compound & space group & functional & remark & result \\
\hline
Al$_{3}$Cu$_{2}$AgZr$_{2}$Sc & No. 38 & HSEsol & - & conventional cell volume 305.8 Å³; number of atoms in the cell 18 \\
RuFe & No. 123 & DFT-PBEsol & doubtful & volume of the unit cell (Z = 1) 23.42 Å³ \\
Cs2SnSe3 & C2/m & DFT-PBE & - & cell volume V 1032 Å³; number of atoms in the cell 24 \\
TiHfSrBaO$_{6}$ & No. 216 & DFT-PBEsol & - & conventional cell volume (40 atoms) 521.1 Å³; volume per atom 13.03 Å³ \\
Sc3MnPb2 & P-3m1 & DFT-HSE06 & - & volume of the unit cell 136.3 Å³; number of formula units Z 1; volume per atom 22.72 Å³ \\
AuPt & No. 164 & BEEF-vdW & - & cell volume (Z = 2) 68.92 Å³ \\
ordered TiSi$_{0.25}$Ge$_{0.75}$ & No. 8 & DFT-PBEsol & - & unit cell volume (16 atoms) 245.4 Å³; volume per atom 15.34 Å³ \\
TiS3 & P21/m & DFT (LDA) & - & unit cell volume 137.0 Å³; number of formula units Z 2; volume per atom 17.13 Å³ \\
AlSc$_{2}$Ga$_{3}$P$_{5}$N & No. 157 & MACE-MPA-0 (machine-learned potential) & - & unit cell volume 247.6 Å³; number of atoms in the cell 12 \\
Cr3Pt12Al & P4/mmm & DFT-r2SCAN & - & unit cell volume 237.0 Å³; number of atoms in the cell 16 \\
PbCs$_{2}$GeCl$_{6}$ & No. 146 & DFT-r2SCAN & - & cell volume V (hexagonal axes, Z = 3) 1004 Å³ \\
BaSrCuAs2 & Cmc21 & rev-vdW-DF2 & - & volume of the unit cell 564.4 Å³; number of formula units Z 4 \\
Cs$_{2}$GeSe$_{2}$S & No. 12 & r²SCAN+rVV10 & - & conventional cell volume 864.2 Å³; number of formula units Z 4 \\
Ti2OsPd2 & I4/mmm & DFT-r2SCAN & - & unit cell volume (Z = 2) 149.5 Å³ \\
LaCN$_{2}$Cl & No. 11 & DFT-PBEsol & - & cell volume 155.1 Å³; number of atoms in the cell 10 \\
TaScO$_{4}$ & No. 65 & DFT-PBE & - & conventional cell volume 145.7 Å³; number of formula units Z 2 \\